Crystal & Space group & System & Method & Ru isomer shift δ (vs. Ru metal) [mm/s] & Mössbauer quadrupole coupling of ruthenium [mm/s] & Electric field gradient Vzz at Ru [×10²¹ V/m²] & Asymmetry parameter η of the Ru EFG tensor \\
\hline
cubic La4RuIn & F-43m & 99Ru Mössbauer parameters & r²SCAN & 0.15 & 0.55 & 7.12 & 0.00 \\
orthorhombic Mg2FeRuGe2 & Ibam & 99Ru Mössbauer parameters & r²SCAN & -0.43 & 0.42 & 5.36 & 0.90 \\
orthorhombic RuCuZn6 & Cmmm & 99Ru Mössbauer parameters & r²SCAN & -0.60 & -0.25 & -3.25 & 0.17 \\
cubic Mn2RuSi & F-43m & 99Ru Mössbauer parameters & r²SCAN & -0.29 & 0.05 & 0.59 & 0.00 \\
orthorhombic Sc7Ru2Te2 & Imm2 & 99Ru Mössbauer parameters & r²SCAN & 0.25 & -0.80 & -10.3 & 0.89 \\
cubic HfCoRuIn & F-43m & 99Ru Mössbauer parameters & r²SCAN & -0.36 & 0.05 & 0.59 & 0.00 \\
tetragonal SrRuAsF & P4/nmm & 99Ru Mössbauer parameters & r²SCAN & -0.50 & 0.32 & 4.13 & 0.00 \\
tetragonal Zr6RuPt & I4/mmm & 99Ru Mössbauer parameters & r²SCAN & 0.02 & -0.56 & -7.20 & 0.00 \\